Calculated properties

According to r2SCAN+U, CrO(AsO<sub>4</sub>) (Cc) has a maximum local magnetic moment of 0.82 μB, a volume magnetization μ<sub>0M</sub> of 0.00 T and an energy by which FM order is favored over the best competing order of -1 meV per magnetic atom.

At the DFT-r2SCAN level, NiVF<sub>4</sub> (Cmmm) shows a maximum local magnetic moment of 2.18 μB, a volume magnetization μ<sub>0M</sub> of 0.17 T and an energy by which FM order is favored over the best competing order of -72 meV per magnetic atom.

According to r2SCAN+U, RuVO<sub>5</sub> (C2/c) has a maximum local magnetic moment of 1.16 μB, a volume magnetization μ<sub>0M</sub> of 0.00 T and an energy by which FM order is favored over the best competing order of -198 meV per magnetic atom.

According to DFT-r2SCAN, Y<sub>3</sub>FePd<sub>2</sub>Al<sub>3</sub> (P-62m) has a maximum local magnetic moment of 2.52 μB, a volume magnetization μ<sub>0M</sub> of 0.00 T, an absolute spin polarisation at the Fermi level of 0.0 % and an energy by which FM order is favored over the best competing order of -36.1 meV per magnetic atom.

According to DFT-r2SCAN, ScMnB<sub>4</sub> (P6/mmm) has a maximum local magnetic moment of 2.77 μB, a volume magnetization μ<sub>0M</sub> of 0.56 T, an absolute spin polarisation at the Fermi level of 24 % and an energy by which FM order is favored over the best competing order of 31.6 meV per magnetic atom.

At the DFT-r2SCAN level, CrMoO<sub>4</sub> (C2/m) shows a maximum local magnetic moment of 2.29 μB, a volume magnetization μ<sub>0M</sub> of 0.00 T and an energy by which FM order is favored over the best competing order of -42 meV per magnetic atom.

At the DFT-r2SCAN level, Sr3La6Co2N9 (I4/mmm) shows a maximum local magnetic moment of 1.70 μB, a volume magnetization μ<sub>0M</sub> of 0.00 T, an absolute spin polarisation at the Fermi level of 0.0 % and an energy by which FM order is favored over the best competing order of -189 meV per magnetic atom.

At the PBE0 level, wurtzite MnO shows a maximum local magnetic moment of 4.02 μB, a volume magnetization μ<sub>0M</sub> of 0.00 T and an energy by which FM order is favored over the best competing order of -167 meV per magnetic atom. As measured, MnO (Fm-3m) has an ordered moment of 4.79 μB (for Mn).

At the DFT-r2SCAN level, CsFeSe<sub>2</sub> (C2) shows a maximum local magnetic moment of 3.51 μB, a volume magnetization μ<sub>0M</sub> of 0.00 T and an energy by which FM order is favored over the best competing order of -379 meV per magnetic atom.

At the DFT-r2SCAN level, LiMn<sub>2</sub>Ir<sub>4</sub>Si<sub>2</sub> (I4/mmm) shows a maximum local magnetic moment of 3.59 μB, a volume magnetization μ<sub>0M</sub> of 0.00 T, an absolute spin polarisation at the Fermi level of 0.0 % and an energy by which FM order is favored over the best competing order of -241.7 meV per magnetic atom.

According to r2SCAN+U, Ra<sub>2</sub>TiTcO<sub>6</sub> (Fm-3m) has a maximum local magnetic moment of 1.62 μB, a volume magnetization μ<sub>0M</sub> of 0.00 T and an energy by which FM order is favored over the best competing order of -83.1 meV per magnetic atom.

According to DFT-PBE, K<sub>2</sub>CrF<sub>6</sub> (Fm-3m) has a maximum local magnetic moment of 1.58 μB, a volume magnetization μ<sub>0M</sub> of 0.16 T and an energy by which FM order is favored over the best competing order of 2 meV per magnetic atom.

According to DFT-r2SCAN, GdAsS (Pnma) has a maximum local magnetic moment of 6.99 μB, a volume magnetization μ<sub>0M</sub> of 0.00 T, an absolute spin polarisation at the Fermi level of 0.0 % and an energy by which FM order is favored over the best competing order of -6 meV per magnetic atom.

According to DFT-r2SCAN, MnNi<sub>4</sub>H<sub>3</sub> (Cm) has a maximum local magnetic moment of 3.39 μB, a volume magnetization μ<sub>0M</sub> of 0.00 T, an absolute spin polarisation at the Fermi level of 0.0 % and an energy by which FM order is favored over the best competing order of -6 meV per magnetic atom.

According to DFT-r2SCAN, Li<sub>2</sub>MnP (P4/nmm) has a maximum local magnetic moment of 3.48 μB, a volume magnetization μ<sub>0M</sub> of 0.00 T, an absolute spin polarisation at the Fermi level of 0.0 % and an energy by which FM order is favored over the best competing order of -331 meV per magnetic atom.

According to DFT-r2SCAN, Ba<sub>4</sub>Cu<sub>3</sub>MnO<sub>12</sub> (Im-3m) has a maximum local magnetic moment of 2.53 μB, a volume magnetization μ<sub>0M</sub> of 0.00 T, an absolute spin polarisation at the Fermi level of 0.0 % and an energy by which FM order is favored over the best competing order of -6 meV per magnetic atom.

According to DFT-r2SCAN, Pb2CoWO6 (C2/m) has a maximum local magnetic moment of 2.58 μB, a volume magnetization μ<sub>0M</sub> of 0.00 T and an energy by which FM order is favored over the best competing order of -14 meV per magnetic atom.

At the r2SCAN+U level, TiRuO4 (I41/a) shows a maximum local magnetic moment of 0.99 μB, a volume magnetization μ<sub>0M</sub> of 0.00 T and an energy by which FM order is favored over the best competing order of -152 meV per magnetic atom.

At the DFT-r2SCAN level, Ti<sub>3</sub>Re (Fm-3m) shows a maximum local magnetic moment of 1.08 μB, a volume magnetization μ<sub>0M</sub> of 0.46 T, an absolute spin polarisation at the Fermi level of 19 % and an energy by which FM order is favored over the best competing order of 38 meV per magnetic atom.

According to r2SCAN+rVV10, CsCrAs (P4/nmm) has a maximum local magnetic moment of 3.36 μB, a volume magnetization μ<sub>0M</sub> of 0.00 T, an absolute spin polarisation at the Fermi level of 0.0 % and an energy by which FM order is favored over the best competing order of -17.3 meV per magnetic atom.

According to DFT-r2SCAN, RbAgUS<sub>3</sub> (Cmcm) has a maximum local magnetic moment of 1.95 μB and a volume magnetization μ<sub>0M</sub> of 0.15 T.

At the DFT-PBE level, V<sub>2</sub>Rh<sub>3</sub>PtGe<sub>2</sub> (P-4m2) shows a maximum local magnetic moment of 1.32 μB, a volume magnetization μ<sub>0M</sub> of 0.00 T, an absolute spin polarisation at the Fermi level of 0.0 % and an energy by which FM order is favored over the best competing order of -2.2 meV per magnetic atom.

At the r2SCAN+U level, FeVSb<sub>2</sub>O<sub>8</sub> (P2) (remark: the magnetic order is undecided) shows a maximum local magnetic moment of 3.92 μB, a volume magnetization μ<sub>0M</sub> of 0.27 T and an energy by which FM order is favored over the best competing order of -92 meV per magnetic atom.

According to DFT-r2SCAN, Sr2Mn2RhSb4 (P4mm) has a maximum local magnetic moment of 4.16 μB, a volume magnetization μ<sub>0M</sub> of 0.00 T, an absolute spin polarisation at the Fermi level of 0.0 % and an energy by which FM order is favored over the best competing order of -241.9 meV per magnetic atom.

According to DFT-r2SCAN, Cr<sub>3</sub>GeN (Cmcm) has a maximum local magnetic moment of 2.48 μB, a volume magnetization μ<sub>0M</sub> of 0.00 T and an absolute spin polarisation at the Fermi level of 0.0 %.

At the DFT-r2SCAN level, UOF (P4/nmm) shows a maximum local magnetic moment of 2.39 μB, a volume magnetization μ<sub>0M</sub> of 0.00 T and an energy by which FM order is favored over the best competing order of -93 meV per magnetic atom.

According to DFT-r2SCAN, MgVO<sub>3</sub> (R3c) has a maximum local magnetic moment of 0.81 μB, a volume magnetization μ<sub>0M</sub> of 0.24 T, an absolute spin polarisation at the Fermi level of 100 % and an energy by which FM order is favored over the best competing order of 11.8 meV per magnetic atom.

According to DFT-r2SCAN, UHfC2 (R-3m) has a maximum local magnetic moment of 0.82 μB, a volume magnetization μ<sub>0M</sub> of 0.00 T, an absolute spin polarisation at the Fermi level of 0.0 % and an energy by which FM order is favored over the best competing order of -16.8 meV per magnetic atom.

At the DFT-r2SCAN level, Na<sub>4</sub>Cu<sub>3</sub>MnO<sub>10</sub>(O<sub>2</sub>) (P1) shows a maximum local magnetic moment of 0.57 μB, a volume magnetization μ<sub>0M</sub> of 0.08 T, an absolute spin polarisation at the Fermi level of 51 % and an energy by which FM order is favored over the best competing order of 2 meV per magnetic atom.

At the DFT-r2SCAN level, NaLiCoN (Pmmm) shows a maximum local magnetic moment of 1.40 μB, a volume magnetization μ<sub>0M</sub> of 0.00 T and an energy by which FM order is favored over the best competing order of -360 meV per magnetic atom.

At the DFT-r2SCAN level, FePd2Cd (I4/mmm) shows a maximum local magnetic moment of 3.44 μB, a volume magnetization μ<sub>0M</sub> of 0.71 T, an absolute spin polarisation at the Fermi level of 61 % and an energy by which FM order is favored over the best competing order of 36 meV per magnetic atom.

According to r2SCAN+U, Mn<sub>3</sub>SiO<sub>5</sub> (C2/m) has a maximum local magnetic moment of 4.20 μB, a volume magnetization μ<sub>0M</sub> of 0.00 T and an energy by which FM order is favored over the best competing order of -59.8 meV per magnetic atom.